Simulation summary

C$_{10}$H$_{8}$Br$_{2}$CdI$_{2}$N$_{2}$ (No. 14) was studied in r²SCAN+rVV10, where its bulk over shear modulus equals 2.70, its longitudinal sound speed equals 2.40 km/s, its transverse sound speed equals 1.19 km/s, its mean sound speed equals 1.34 km/s, its Debye temperature equals 161 K and its minimum lattice thermal conductivity equals 0.44 W/(m K).

Zr$_{3}$Ir$_{2}$Sn$_{3}$ (No. 189) was studied in DFT (r2SCAN) (remark: metallic, and in good metals electrons carry most of the heat), where its bulk over shear modulus equals 2.55, its longitudinal sound speed equals 4.49 km/s, its transverse sound speed equals 2.28 km/s, its mean sound speed equals 2.56 km/s, its Debye temperature equals 279 K and its minimum lattice thermal conductivity equals 0.68 W/(m K).

Within DFT (r2SCAN), Y6C2OS3 (C2/m) (remark: metallic, and in good metals electrons carry most of the heat) is found to have a bulk over shear modulus of 1.46, a longitudinal sound speed of 6.58 km/s, a transverse sound speed of 3.94 km/s, a mean sound speed of 4.36 km/s, a Debye temperature of 491 K and a minimum lattice thermal conductivity of 1.2 W/(m K).

Within DFT (r2SCAN), Mg$_{6}$Pd$_{2}$Ag (No. 164) (remark: metallic, and in good metals electrons carry most of the heat) is found to have a bulk over shear modulus of 2.72, a longitudinal sound speed of 4.60 km/s, a transverse sound speed of 2.28 km/s, a mean sound speed of 2.56 km/s, a Debye temperature of 291 K and a minimum lattice thermal conductivity of 0.74 W/(m K).

La$_{2}$MnPd$_{4}$As$_{3}$ (No. 115) was studied in DFT (r2SCAN) (remark: metallic, and in good metals electrons carry most of the heat), where its bulk over shear modulus equals 3.38, its longitudinal sound speed equals 4.27 km/s, its transverse sound speed equals 1.97 km/s, its mean sound speed equals 2.22 km/s, its Debye temperature equals 245 K and its minimum lattice thermal conductivity equals 0.63 W/(m K).

Within DFT (r2SCAN), Pb$_{2}$O(SO$_{4}$) (No. 12) is found to have a bulk over shear modulus of 3.00, a longitudinal sound speed of 3.05 km/s, a transverse sound speed of 1.47 km/s, a mean sound speed of 1.65 km/s, a Debye temperature of 196 K and a minimum lattice thermal conductivity of 0.53 W/(m K).

Within r²SCAN+U, Zn2FeCr3O8 (R-3m) is found to have a bulk over shear modulus of 2.52, a longitudinal sound speed of 7.46 km/s, a transverse sound speed of 3.80 km/s, a mean sound speed of 4.26 km/s, a Debye temperature of 580 K and a minimum lattice thermal conductivity of 1.8 W/(m K).

Within r²SCAN+rVV10, CuZnTe$_{2}$ (No. 160) (remark: metallic, and in good metals electrons carry most of the heat) is found to have a bulk over shear modulus of 3.44, a longitudinal sound speed of 3.63 km/s, a transverse sound speed of 1.66 km/s, a mean sound speed of 1.87 km/s, a Debye temperature of 188 K and a minimum lattice thermal conductivity of 0.44 W/(m K).